Simulation summary

PET-OMAD-S (machine-learned potential) run on Sc3InAl2N6 in P-3m1 finished: lowest q = 0 optical phonon frequency ν_opt (minus sign if imaginary) = 90.43 cm^-1, linear CTE α_avg (300 K) = 8.787 ppm/°C, Grüneisen coefficient at a temperature of 300 K = 1.890, heat capacity at 300 K under constant pressure = 231.0 J/(mol K), entropy S at T = 298.15 K = 205.2 J/(mol K)
r²SCAN run on ZrRu2Si (zirconium ruthenium silicide) in Fm-3m, no. 225 finished: lowest q = 0 optical phonon frequency ν_opt (minus sign if imaginary) = 218.4 cm^-1, linear CTE α_avg (300 K) = 6.957 ppm/°C, Grüneisen coefficient at a temperature of 300 K = 1.936, heat capacity at 300 K under constant pressure = 92.04 J/(mol K), entropy S at T = 298.15 K = 106.20 J/(mol K)
PET-OMAD-S (machine-learned potential) run on AgGa3As2Se2 in P-4m2, no. 115 finished: lowest q = 0 optical phonon frequency ν_opt (minus sign if imaginary) = 41.53 cm^-1, linear CTE α_avg (300 K) = 7.655 ppm/°C, Grüneisen coefficient at a temperature of 300 K = 0.833, heat capacity at 300 K under constant pressure = 189.84 J/(mol K), entropy S at T = 298.15 K = 297.52 J/(mol K)
r²SCAN run on HfSeTe in F-43m finished: lowest q = 0 optical phonon frequency ν_opt (minus sign if imaginary) = 48.55 cm^-1, linear CTE α_avg (300 K) = 10.59 ppm/°C, Grüneisen coefficient at a temperature of 300 K = 0.873, heat capacity at 300 K under constant pressure = 73.05 J/(mol K), entropy S at T = 298.15 K = 124.11 J/(mol K)
PET-OMAD-S (machine-learned potential) run on intermetallic ZrTaNb2 in Fm-3m, no. 225 finished: lowest q = 0 optical phonon frequency ν_opt (minus sign if imaginary) = 108.8 cm^-1, linear CTE α_avg (300 K) = 10.83 ppm/°C, Grüneisen coefficient at a temperature of 300 K = 1.972, heat capacity at 300 K under constant pressure = 98.88 J/(mol K), entropy S at T = 298.15 K = 168.00 J/(mol K)
PBEsol run on intermetallic Ti2RuRh in Fm-3m, no. 225 finished: lowest q = 0 optical phonon frequency ν_opt (minus sign if imaginary) = 178.2 cm^-1, linear CTE α_avg (300 K) = 8.258 ppm/°C, Grüneisen coefficient at a temperature of 300 K = 1.972, heat capacity at 300 K under constant pressure = 96.68 J/(mol K), entropy S at T = 298.15 K = 123.56 J/(mol K)
PET-OMAD-S (machine-learned potential) run on intermetallic CoGaSn in F-43m, no. 216 finished: lowest q = 0 optical phonon frequency ν_opt (minus sign if imaginary) = 160.5 cm^-1, linear CTE α_avg (300 K) = 13.23 ppm/°C, Grüneisen coefficient at a temperature of 300 K = 1.858, heat capacity at 300 K under constant pressure = 72.87 J/(mol K), entropy S at T = 298.15 K = 106.53 J/(mol K)
PBEsol run on Sc3GaN4 (scandium gallium nitride) in Cmmm, no. 65 finished: lowest q = 0 optical phonon frequency ν_opt (minus sign if imaginary) = 95.59 cm^-1, linear CTE α_avg (300 K) = 9.927 ppm/°C, Grüneisen coefficient at a temperature of 300 K = 2.117, heat capacity at 300 K under constant pressure = 156.96 J/(mol K), entropy S at T = 298.15 K = 139.92 J/(mol K)